TaNbC (P3m1) was studied in GGA-PBEsol (remark: doubtful), where its mean Fermi velocity ⟨vF⟩ equals 3.204 10⁵ m/s. CrB-type CaSi (Cmcm) was studied in GGA-PBEsol (remark: doubtful), where its mean Fermi velocity ⟨vF⟩ equals 3.464 10⁵ m/s. Within r²SCAN, CsCl-type IrAl is found to have a mean Fermi velocity ⟨vF⟩ of 5.012 10⁵ m/s. Within r²SCAN, ZnPt (Pm-3m) (remark: doubtful) is found to have a mean Fermi velocity ⟨vF⟩ of 6.691 10⁵ m/s. RuCu2Al (F-43m) (with the lattice vectors of NiCu2Al) was studied in r²SCAN, where its mean Fermi velocity ⟨vF⟩ equals 5.828 10⁵ m/s, its polarization-averaged intraband plasma energy equals 5.075 eV and its ρ × λ (directional average) equals 12.77 10⁻¹⁶ Ω m². RuIr (P-6m2) was studied in SCAN (remark: doubtful), where its mean Fermi velocity ⟨vF⟩ equals 5.902 10⁵ m/s. Ir3Si (Pm-3m) (on the lattice of Ni3Si) was studied in AM05 (remark: doubtful), where its mean Fermi velocity ⟨vF⟩ equals 4.131 10⁵ m/s. Within revPBE+D3(BJ), hcp Zn (remark: doubtful) is found to have a mean Fermi velocity ⟨vF⟩ of 14.29 10⁵ m/s. Within r²SCAN, face-centered cubic Ag (pressurized to 4.5 GPa) is found to have a mean Fermi velocity ⟨vF⟩ of 14.88 10⁵ m/s, a polarization-averaged intraband plasma energy of 9.508 eV and a ρ × λ (directional average) of 8.289 10⁻¹⁶ Ω m². Experiment gives Ag (Fm-3m) at ambient pressure a plasma energy of 9.17 eV (Drude fit to measured dielectric function). Ru2GeHf (P4/mmm) was studied in r²SCAN, where its mean Fermi velocity ⟨vF⟩ equals 2.680 10⁵ m/s. Within AM05, CsCl-type TiOs (remark: doubtful) is found to have a mean Fermi velocity ⟨vF⟩ of 6.890 10⁵ m/s. hcp Y (P63/mmc) was studied in GGA-PBE (remark: doubtful), where its mean Fermi velocity ⟨vF⟩ equals 2.619 10⁵ m/s. LaTe (P63/mmc) was studied in r²SCAN, where its mean Fermi velocity ⟨vF⟩ equals 3.894 10⁵ m/s. Within GGA-PBEsol, B2 PdCu (Pm-3m) is found to have a mean Fermi velocity ⟨vF⟩ of 3.587 10⁵ m/s, a polarization-averaged intraband plasma energy of 5.974 eV and a ρ × λ (directional average) of 8.606 10⁻¹⁶ Ω m². Ga (Cmce) (pressurized to 5 GPa) was studied in GGA-PBEsol (remark: doubtful), where its mean Fermi velocity ⟨vF⟩ equals 8.347 10⁵ m/s. Within DFT-LDA, ZnGa2 (Fm-3m) (remark: doubtful) is found to have a mean Fermi velocity ⟨vF⟩ of 13.56 10⁵ m/s.